First-principles data

[r2SCAN meta-GGA] ZrRhPtIn (space group #216): reflectance (450 nm) = 45 %, reflectance (550 nm) = 40 %, reflectance (633 nm) = 38 %, reflectance (650 nm) = 37 %
[optB88-vdW] TiPt₂Se₅Te (space group #8) (remark: doubtful: it includes the strain energy of another functional's geometry): energy of formation = -0.53 eV per atom
[r2SCAN with HSE06 band edges] Ba on CdS(10-10) (remark: this method failed a lab check: a barrier's change between two contacts on one III–V crystal; this method failed a lab check: a barrier's change between two nitrides or other such compounds on Si or Ge): electron barrier = -0.21 eV, hole barrier = 2.37 eV
[r2SCAN+U] spinel LiFeCr₄O₈: electrons per atom (filled shells, Fe 3d) = 5.7, band centre from the valence band top (filled shells, Fe 3d) = -6.49 eV, electrons per atom (filled shells, Cr 3d) = 4.1, band centre from the valence band top (filled shells, Cr 3d) = -2.36 eV, electrons per atom (filled shells, O 2p) = 5.1, band centre from the valence band top (filled shells, O 2p) = -3.83 eV
[DFT (PBEsol)] zinc metatitanate (ZnTiO₃) (space group #36): lowest optical phonon at the zone centre (negative if imaginary) = 47.72 cm⁻¹, mean electronic relative permittivity = 6.087, long-wavelength refractive index (mean over directions) = 2.467
[r2SCAN meta-GGA] ordered Hf₀.₅Ti₀.₅C (space group #166), Pb as a dilute alloying solute: heat of solution of Pb = 6.15 eV, heat of solution of Pb at saturation = 6.15 eV, change of volume by one atom of Pb = 21.2 Å³
[HSE06 hybrid DFT] La₄PdAuSn₈ (space group #8): density of states within about 0.4 eV of the Fermi level = 0.316 states/eV per atom
[r2SCAN meta-GGA] MgCdPbZnSe₄ (space group #82): lowest optical phonon at the zone centre (negative if imaginary) = 42.77 cm⁻¹, mean electronic relative permittivity = 6.284, long-wavelength refractive index (mean over directions) = 2.507, birefringence (extraordinary less ordinary index) = -0.140
[r2SCAN meta-GGA] potassium trifluoroberyllate (KBeF₃) (space group #19): mean phonon frequency (K) = 123 cm-1, mean phonon frequency (Be) = 720 cm-1, mean phonon frequency (F) = 296 cm-1
[r2SCAN meta-GGA] Hf₃Ti₂Ge₃ (space group #193): energy of formation = -0.81 eV per atom
[r2SCAN+SOC] MgV₂Co₃Sb₃ (space group #9): valence spin splitting = 5 meV, conduction spin splitting = 0.00 meV
[r2SCAN+rVV10] Rb₂SnI₂Cl₂ (space group #139): hole mass (in the ab plane) = 0.16 m_e